Simulation summary

HSE06 + SOC run on ordered Ge₀.₂₅Si₀.₇₅O₂ in P3₂21, n-type conduction finished: Seebeck coefficient at 300 K (doping 1e+18 per cm³) = -412 μV/K, Seebeck coefficient at 300 K (doping 1e+19 per cm³) = -220 μV/K, Seebeck coefficient at 300 K (doping 1e+20 per cm³) = -72 μV/K
r²SCAN run on La2IrO5 in I4/m, (121) surface, ending in O over O and LaIrO, from the bulk band edges finished: surface ionization energy = 4.7 eV
r²SCAN run on RhRuO4 in I41md finished: interband ε2 (3 eV) = 6.2, interband ε2 (5 eV) = 7.8
GGA-PBEsol run on NiV in P4/nmm finished: energy of formation = -0.2 eV per atom
r2SCAN+U run on MoSnGaO₆ in P4₂nm finished: mean Bader basin volume (Ga) = 7.1 Å³, mean Bader basin volume (Sn) = 9.8 Å³, mean Bader basin volume (Mo) = 9.4 Å³, mean Bader basin volume (O) = 12.2 Å³
r²SCAN run on AgZn4Ga4 in I4/mmm finished: interband ε2 (0.5 eV) = 142, interband ε2 (0.75 eV) = 84, interband ε2 (1 eV) = 49, interband ε2 (1.25 eV) = 43, interband ε2 (1.5 eV) = 31, interband ε2 (2 eV) = 22
r²SCAN run on GaCu₅Si in Cmcm finished: absorption of a small sphere in water (400 to 700 nm) = 15 μm²/μm³, absorption of a small sphere in water (700 to 1350 nm) = 3.8 μm²/μm³
HSE run on ZnAg₂SiTe₄ in I4̄2m finished: theoretical smallest direct gap = 0.966 eV